crystal	space group	theory	result
Ti3Nb3C4N2	P4mm	PET-OMAD-S (machine-learned potential)	unit-cell volume (Z = 1) 124.0 Å³
CsRbS2	Imm2	PBEsol+D3(BJ)	unit-cell volume 286.9 Å³; number of formula units Z 2
KZr6Se8	P-3	r2SCAN meta-GGA	volume of the unit cell (Z = 1) 354.0 Å³; volume per atom 23.60 Å³
MgCdSe2	R3m	DFT (PBE)	conventional cell volume (hexagonal axes) 339.7 Å³; number of formula units Z 3
Zr2Au3	P4/nmm	r2SCAN meta-GGA	volume of the conventional unit cell 192.2 Å³; number of atoms in the cell 10
NbMo	Cmmm	rSCAN	volume of the conventional unit cell 67.08 Å³; number of formula units Z 2
AgAl	R-3m	DFT (PBEsol)	unit cell volume (hexagonal axes) 97.23 Å³; number of atoms in the cell 6
rhombohedral Bi	R-3m	DFT (PBE)	unit cell volume (hexagonal axes) 220.3 Å³; number of atoms in the cell 6
NaCuO	I4/mmm	SevenNet-0 (machine-learned potential)	cell volume 372.4 Å³; number of formula units Z 8
BaMn2Sb2	I4/mmm	rVV10	cell volume 272.9 Å³; number of formula units Z 2; volume per atom 27.29 Å³
1T-ZrS2	P-3m1	DFT (PBE)	unit cell volume 79.62 Å³; number of formula units Z 1
AuCd-type MoPt	-	r2SCAN meta-GGA	unit cell volume (Z = 2) 60.49 Å³
Li2BiNbO6	Fm-3m	PET-OMat-S (machine-learned potential)	cell volume (40 atoms) 542.7 Å³
InAl2P3	Cc	GFN1-xTB (tight binding)	conventional cell volume 551.0 Å³; number of formula units Z 4
HfTiTl4Al6	I-42m	DFT (PBEsol)	cell volume 485.5 Å³; number of formula units Z 2; volume per atom 20.23 Å³
Ca2HfO4	Pbca	r2SCAN meta-GGA	unit cell volume (28 atoms) 385.0 Å³; volume per atom 13.75 Å³